{"formula": "monoclinic ordered Sn0.5Ge0.25Si0.25", "sg": "C2/m", "case": "(110) facet, H-capped slab of thickness 18.3 Å", "xc": "revPBE", "E_vac − E_CBM [eV]": 3.96}
{"formula": "Cs2MgI4", "sg": "I4/mmm", "xc": "r2SCAN+rVV10", "ΔEf [eV per atom]": -1.54}